DFT results

| Crystal | Symmetry | System | Functional | Remark | Result |
|---|---|---|---|---|---|
| ZnBa2O3 | Pnma | - | HSE06 | - | lowest optical phonon frequency at Γ (imaginary shown as negative) 48.38 cm^-1 |
| Ca2ScBiO6 | P21/c | - | PBEsol | without LO-TO splitting | top zone-centre optical mode 662 cm^-1 |
| CaPd2SnSb | P4/nmm | - | r²SCAN | - | unscreened plasma energy of the conduction electrons 5.24 eV; smallest eigenvalue of the unscreened plasma frequency tensor 5.12 eV; lowest plasmon energy 13.23 eV; −ε′/ε″ (633 nm) 1.1; solar-weighted absorptance of an optically thick sample 37 %; daylight transmittance of a 10 nm film 51 % |
| 2H-VTe2 | - | - | r²SCAN+rVV10 | - | absorption cross section per unit volume of a small sphere in water from 400 to 700 nm 9.8 μm²/μm³; absorption cross section per unit volume of a small sphere in water from 700 to 1350 nm 4.7 μm²/μm³ |
| IrSr3Ba | Pmn21 | 193Ir Mössbauer spectrum | r²SCAN+rVV10 | - | δ(Ir) relative to metallic Ir 2.88 mm/s |
| Nb2S5 | Fdd2 | - | r²SCAN | doubtful: this method may have relaxed the cell to another structure than the given one; without LO-TO splitting | top zone-centre optical mode 540 cm^-1 |
| Cd2Ba3Sb4 | C2/m | - | r²SCAN+SOC | The undoped crystal's own electrons and holes change the coefficient by 10 μV/K or more up to 10²⁰ per cm³ at 300 K, up to 10²⁰ at 600 K and up to 10²¹ at 900 K, and the second set's often at heavier doping and lower temperature too. Those values, of which some even have their sign reversed, hang on the overlap, and on giving electrons and holes the same relaxation time. r2SCAN can close a real gap. HSE06 gives these bands no gap | intrinsic Seebeck coefficient along the direction of highest electrical conductivity at 300 K -14 μV K⁻¹; intrinsic Seebeck coefficient along the direction of highest electrical conductivity at 600 K -42 μV K⁻¹; intrinsic Seebeck coefficient along the direction of highest electrical conductivity at 900 K -62 μV K⁻¹; Seebeck coefficient α without doping (second most conductive axis, T = 300 K) -7 μV K⁻¹; Seebeck coefficient α without doping (second most conductive axis, T = 600 K) 22 μV K⁻¹; Seebeck coefficient α without doping (second most conductive axis, T = 900 K) 36 μV K⁻¹ |
| β-Rb2C2O4 | - | - | r²SCAN | - | Rb RMS displacement per axis at 0 K 0.052 Å; C RMS displacement per axis at 0 K 0.060 Å; O RMS displacement per axis at 0 K 0.075 Å |